At the r2SCAN+rVV10 level, the SiP2 bilayer (remark: this method failed a lab check: normal stiffness) shows a normal stiffness K_n of 45.5 GPa/nm.
At the PBEsol level, Al3As2Sb in I-4m2 (at 6 GPa) (remark: without LO-TO splitting) shows a highest phonon wavenumber at q = 0 (without LO–TO splitting) of 394 cm^-1.
At the r2SCAN+U level, LiMnP2O7 in C2 shows a V_zz at the Li nucleus of 0.25 ×10²¹ V/m², a Li quadrupolar asymmetry parameter η_Q of 0.34, a magnitude of C_Q(Li) of 0.238 MHz, a highest Li NQR frequency of 0.122 MHz, a V_zz at the Mn nucleus of -4.68 ×10²¹ V/m² and a Mn quadrupolar asymmetry parameter η_Q of 0.11.
At the DD-RSH-CAM level, interstitial H in Zn2TeSe in I-42d shows a transition level (-1/+1) above E_v of 1.48 eV and a transition level (-1/+1) below E_c of 1.32 eV.
At the r2SCAN level, the copper chromium tungsten oxide CuCr2WO8 in Cmmm shows a magnetic Curie temperature of 455 K, a mean-field transition temperature T_MF of 862 K, a T_CW of 862 K and a bandwidth of the spin-wave dispersion of 503 meV.
At the SCAN+rVV10 level, neutral V_Ca in CaPb3 intermetallic in Pm-3m (32-site supercell) (remark: doubtful) shows a mean density of states in a window of roughly ±0.4 eV centred on E_F of 0.521 states/eV per atom.
According to r2SCAN, neutral V_O in OS2Y2 in P21/c (in the oxygen-rich limit) has a formation energy of the unrelaxed defect of 6.93 eV and a net moment change of 0.0 μB.
According to r2SCAN + SOC, FeNi4 in I4/m has an orbital magnetic moment of nickel with spins along c of 0.047 μB and a local orbital moment on Ni for spin quantisation along the a axis of 0.048 μB.
At the HSE06 level, K4PoSe in P4/mmm shows a calculated direct gap E_g^dir of 2.45 eV, a calculated E_g (with SOC) of 1.82 eV and a calculated minimum direct band gap with spin-orbit coupling of 1.82 eV.
At the r2SCAN level, the Ba 3d core level of barium bismuth oxide Ba2Bi2O5 in P21/c (reference: barium, in space group 229) shows a VBM-referenced binding energy (BE) of 778.65 eV, a XPS binding energy shift of -1.85 eV, an initial-state shift of -3.62 eV and a final-state contribution to the core-level shift of 1.76 eV.
At the r2SCAN level, HgMg4S3Se2 in Imm2 shows an effective mass of electrons of 0.28 m_0.
At the r2SCAN level, SrIn2O4 in Fd-3m shows a ∂E_g/∂p of 36.6 meV/GPa, a calculated band-gap deformation potential dE_g/d ln V of -4.72 eV, a calculated volume deformation potential of the minimum direct band gap of -5.14 eV and a modulus of hydrostatic compression of 129 GPa.
At the OFR2 level, Heusler AlFe2Mn shows a D_calc of 7.30 g/cm^3.
According to r2SCAN with HSE06 band edges, a Bi contact on BeTe (110) (remark: this method failed a lab check: a barrier's change between two contacts on one III–V crystal; this method failed a lab check: a barrier's change between two nitrides or other such compounds on Si or Ge) has an n-type SBH of 1.35 eV and a p-type SBH of 1.06 eV.
According to r2SCAN+rVV10+SOC, Zr3Au2Cd intermetallic in P4/mmm has a cell volume per atom of 19.8 Å³ per atom.
At the r2SCAN level, the yttrium ruthenium aluminum germanide Y3RuAl3Ge2 in P-62m shows a N(E_F) of 0.26 per eV per atom.